Q: What does MACE-MPA-0 (machine-learned potential) give for CdHgIn2Al2O8 (Pm)?
A: The conventional cell volume (14 atoms) is 179.5 Å³.

Task: estimate the DFT (r2SCAN) result for YIr2P (Pnma).
Answer: unit cell volume 261.6 Å³ and number of atoms in the cell 16